Ba2TiSnO6 (barium titanium tin oxide) [P4/mmm] by SevenNet-l3i5 (machine-learned potential) => unit cell volume 138.9 Å³, number of atoms in the cell 10
BeAu2O4 (beryllium gold oxide) [I41/a] by r²SCAN+rVV10 => cell volume 322.6 Å³, number of atoms in the cell 28, volume per atom 11.52 Å³
pyrite-type SiP2 by HSE06 hybrid DFT => unit cell volume 184.4 Å³, number of formula units Z 4
B1 CdSe by PET-MAD-S 1.6 (machine-learned potential) => conventional cell volume 183.4 Å³, number of formula units Z 4
MgCN2 [Pnma] by r2SCAN meta-GGA => unit cell volume (16 atoms) 169.0 Å³, volume per atom 10.56 Å³
CoPd2Se2 [Ibam] by r2SCAN meta-GGA => unit cell volume (20 atoms) 320.2 Å³
Cs2NbVBr6 (cesium niobium vanadium bromide) [P-3m1] by r²SCAN+rVV10 => volume of the conventional unit cell 320.8 Å³, number of formula units Z 1
Mg3HgSe4 (magnesium mercury selenide) [Cmmm] by SevenNet-l3i5 (machine-learned potential) => unit cell volume 353.5 Å³, number of atoms in the cell 16